At the PET-MAD-S 1.6 (machine-learned potential) level, YScO3 (No. 194) (ε_biax = +2.4% in the (10-10) plane) shows a strain-induced change in total energy of 10.62 meV per atom and a mean in-plane stress σ∥ (positive = tensile) of 5.209 GPa.
According to DFT (PBE), ZrSiC2 (R3m) (+2.25% uniaxial strain along [0001]) has a harmonic mean of the directional hole effective masses of 0.751 mₑ.
At the r2SCAN+U level, CuNiO2 (No. 141) shows a density of 6.93 g/cm^3, an energy above the convex hull of competing phases of 112 meV per atom and an electronic density of states at the Fermi level N(EF) of 0.22 per eV per atom.
According to DFT (PBEsol), BaSnO3 (Pm-3m) (on the lattice of BaFeO3) has a polycrystalline shear modulus in the Voigt-Reuss-Hill approximation of 153.3 GPa, a VRH Young's modulus of 397.8 GPa, a C11 of 595.5 GPa, a C12 of 193.7 GPa and a C44 of 127.8 GPa. As measured, unstrained BaSnO3 (cubic, Pm-3m) has a shear modulus of 99.9 GPa (ceramic, 298 K, about 95% dense) and a Young's modulus of 244 GPa (ceramic).
At the DFT (PBEsol) level, bromellite (BeO) shows a lowest zone-center optical phonon frequency (negative if imaginary) of 323.8 cm⁻¹, an average lattice thermal conductivity at room temperature of 361.0 W/(m·K), a κL (⊥ c, 300 K) of 361.5 W/(m·K), a c-axis κ_lat at room temperature of 359.9 W/(m·K) and a lattice thermal conductivity (κxx + κyy + κzz)/3 at room temperature with one isotope per element of 368.4 W/(m·K). Experimentally, it has a thermal conductivity of 260 W/(m K) (wurtzite), a thermal conductivity of 370 W/(m K) (bromellite, in the basal plane) and a thermal conductivity of 2.5 W/(cm K) (approximate).
According to r2SCAN meta-GGA, Tl4BS3Br (No. 8) has an electronic part of the relative permittivity at the r²SCAN level of 6.27.
At the r2SCAN meta-GGA level, Bi2ScO4Cl (No. 123) (non-spin-polarized) shows an average volume per atom of 16 Å³/atom.
At the r2SCAN+rVV10 level, Gd4BiO4Br (Cmmm) shows a theoretical direct band gap of 1.91 eV.
At the r2SCAN meta-GGA level, an ultrathin sheet of TaSSe (bilayer, parallel stacking, Se over S) shows an electronic DOS in a window of about ±0.2 eV centered on the Fermi energy of 0.769 states/eV per atom.
According to r2SCAN meta-GGA, RbBaScGe2O7 (No. 11) has a density of 4.81 g/cm^3, an energy above the convex hull of competing phases of -19 meV per atom and a cohesive energy of 5.45 eV atom⁻¹.
According to r2SCAN+rVV10, KCu2TaSe4 (No. 40) has a ΔHf of -0.8 eV atom⁻¹.
At the HSE06 hybrid DFT level, Cd2SbBF4 (No. 19) shows a theoretical bandgap energy of 2.6 eV.